Simulation summary

With r2SCAN meta-GGA, we obtain for ScLi3F6 [P-3c1, #165] an energy above the convex hull of 9 meV atom⁻¹, a cohesive energy of 5.01 eV per atom and a density of 2.89 g/cm3.
With DFT (PBEsol), we obtain for FeMgF6 [R-3, #148] (+1.6% equibiaxial strain in (0001)) a minimum optical phonon frequency ω_min at the Γ point (imaginary modes negative) of -163.6 cm⁻¹.
With r2SCAN + SOC, we obtain for p-type carriers in Rh5Sc2GeB2 [P4/mbm, #127] (remark: The undoped crystal's own electrons and holes change the coefficient by 10 μV/K or more up to 10²¹ per cm³ at 300 K, up to 10²¹ at 600 K and up to 10²¹ at 900 K, and the second set's often at heavier doping and lower temperature too. Those values, of which some even have their sign reversed, hang on the overlap, and on giving electrons and holes the same relaxation time. r2SCAN can close a real gap. HSE06 gives these bands no gap) a thermoelectric power (TEP) at 600 K with doping of 1e+18 per cubic centimetre of -24 uV/K, a thermoelectric power (TEP) at 600 K with doping of 1e+19 per cubic centimetre of -24 uV/K, a thermoelectric power (TEP) at 600 K with doping of 1e+20 per cubic centimetre of -24 uV/K and a thermoelectric power (TEP) at 600 K with doping of 1e+21 per cubic centimetre of -24 uV/K.
With HSE06 hybrid DFT, we obtain for a random alloy of Zn0.75Mg0.25Al2O4 [Fd-3m] a theoretical Eg of 6.2 eV.
Calculations on Ca2SrS3 [Immm, #71] (at 300 kelvin) with r2SCAN meta-GGA yield a median mean free path of heat carriers of 34 nm, a median group velocity vg of the heat carriers of 3.0 km/s and a κ-weighted median phonon relaxation time of 12 ps.
Calculations on FeY [Pnma, #62] with r2SCAN meta-GGA yield a total magnetic moment per atom of 0.0 μ_B/atom.
With r2SCAN+rVV10, we obtain for BiO4I [Pca2_1, #29] an elastic stiffness constant C11 of 119 GPa, an elastic stiffness constant C12 of 46.9 GPa, an elastic stiffness constant C13 of 42.6 GPa, an elastic stiffness constant C22 of 101 GPa, an elastic stiffness constant C23 of 41.7 GPa and an elastic stiffness constant C33 of 129 GPa.
With r2SCAN meta-GGA, we obtain for Sn3In8Ba3 [Immm, #71] a mean Ba Bader volume of 29.0 Å^3, a mean In Bader volume of 30.1 Å^3 and a mean Sn Bader volume of 32.7 Å^3.